DFT results

With r2SCAN, we obtain for CoSb2 (Pnnm) an axial strain εa (%) at a volume strain of 1% of 0.16, a per cent change in b-axis length for a unit-cell volume change of 1 per cent of 0.29 and a linear strain along c (%) per 1% increase in volume of 0.55.
With r2SCAN+U, we obtain for Fe2BP3O12 (P6_3/m) an axial strain εa (%) at a volume strain of 1% of 0.39 and a linear strain along c (%) per 1% increase in volume of 0.23.